DFT results

Task: estimate the DFT-r2SCAN result for calcium scandium selenide (Ca2ScSe3) (Fddd).
Answer: E_above_hull 55 meV per atom, cohesive energy 4.74 eV per atom, N(E_F) 0.44 per eV per atom, Sommerfeld constant without mass enhancement 6.18 mJ/(mol K²) and ρ_calc 4.21 g/cm³